{"formula": "Ag10InSn", "sg": "C2/m", "xc": "r2SCAN meta-GGA", "remark": "without LO-TO splitting", "top optical phonon [cm-1]": 158}